First-principles data

| crystal | symmetry | functional | theoretical gap of one spin [eV] |
|---|---|---|---|
| Ba3Zn2NpO9 | P-3m1 | hybrid DFT (HSE06) | 2.40 |
| SrLa3Mn4O12 | Im-3m | hybrid DFT (HSE06) | 4.52 |
| Ag2PbInBr8 | P2/m | hybrid DFT (HSE06) | 2.42 |
| UAm6O12 | R-3 | hybrid DFT (HSE06) | 5.59 |